Computed values

With r2SCAN, we obtain for Y$_2$Ru$_3$Au (R$\bar{3}$m, no. 166) a unit cell volume (hexagonal axes, 18 atoms) of 329.3 Å³.

With r²SCANh, we obtain for EuPd$_2$Si$_2$ (I4/mmm, no. 139) a unit-cell volume of 178.5 Å³, a number of atoms in the cell of 10 and a volume per atom of 17.85 Å³.

Calculations on TaNbCo2Si2 (P-4m2) with PET-OMat-S (machine-learned potential) yield a unit cell volume of 89.55 Å³, a number of formula units Z of 1 and a volume per atom of 14.93 Å³.

Calculations on NbZr$_3$Se$_8$ (Pmm2, no. 25) with PBE+D3(BJ) yield a cell volume V (12 atoms) of 282.2 Å³.

Calculations on InGaSb$_2$ (Pmn2$_1$, no. 31) with PET-MAD-S 1.6 (machine-learned potential) yield a unit-cell volume of 509.8 Å³, a number of atoms in the cell of 16 and a volume per atom of 31.86 Å³.

With r2SCAN, we obtain for Mn$_3$WN$_4$ (I$\bar{4}$2m, no. 121) a cell volume of 199.7 Å³ and a number of atoms in the cell of 16.

With PBE, we obtain for CsPbVS4 (I222) a volume of the conventional unit cell (14 atoms) of 525.0 Å³ and a volume per atom of 37.50 Å³.

With rSCAN, we obtain for HfZrSe$_4$ (I$\bar{4}$m2, no. 119) a unit cell volume (12 atoms) of 320.8 Å³.

With PBEsol, we obtain for anti-CdI2-type Ti2O (P-3m1) a unit cell volume of 35.71 Å³ and a number of atoms in the cell of 3.

Calculations on Sr$_2$ZnRhO$_6$ (I4/m, no. 87) with r2SCAN yield a cell volume (Z = 2) of 244.4 Å³ and a volume per atom of 12.22 Å³.

Calculations on Sr2Nb2O5N (P4/mmm) with r2SCAN yield a volume of the conventional unit cell of 131.5 Å³ and a number of atoms in the cell of 10.

Calculations on KBiRu$_2$O$_6$ (P4/mmm, no. 123) with PBEsol yield a cell volume of 118.8 Å³ and a number of formula units Z of 1.

With PBE, we obtain for Ag3Zn (Pm-3m) a cell volume (4 atoms) of 68.28 Å³.

With r2SCAN, we obtain for AgZnGaSe$_3$ (Cc, no. 9) a cell volume V of 579.8 Å³ and a number of formula units Z of 4.

With r2SCAN, we obtain for CaPd3Bi (Imma) a volume of the conventional unit cell of 409.8 Å³ and a number of atoms in the cell of 20.

Calculations on YB$_6$ (Pm$\bar{3}$m, no. 221) with PBEsol yield a conventional cell volume (7 atoms) of 67.89 Å³.

Calculations on Ge4Si7C (P3m1) with LDA yield a cell volume (12 atoms) of 225.7 Å³ and a volume per atom of 18.81 Å³.

With PBEsol, we obtain for ReMnAl$_2$Pb$_2$ (P$\bar{4}$m2, no. 115) a unit cell volume of 113.8 Å³ and a number of atoms in the cell of 6.

With GFN1-xTB (tight binding), we obtain for Ga2AlP3 (C222) a unit cell volume (Z = 4) of 530.5 Å³.

With PET-MAD-S 1.6 (machine-learned potential), we obtain for spinel CdIn$_2$S$_4$ a unit cell volume of 1297 Å³ and a number of atoms in the cell of 56.

With SevenNet-0 (machine-learned potential), we obtain for In$_5$P$_2$As$_2$Sb (R3m, no. 160) a volume of the conventional unit cell (hexagonal axes, 30 atoms) of 886.9 Å³.

With GFN1-xTB (tight binding), we obtain for Ge2Sn (I41/amd) a unit-cell volume of 320.9 Å³ and a number of formula units Z of 4.

Calculations on CrMn$_2$Fe (Fm$\bar{3}$m, no. 225) with r2SCAN yield a volume of the unit cell (16 atoms) of 200.8 Å³ and a volume per atom of 12.55 Å³.

With r2SCAN, we obtain for NaCuSe (P6$_3$/mmc, no. 194) a unit-cell volume (Z = 2) of 120.0 Å³ and a volume per atom of 19.99 Å³.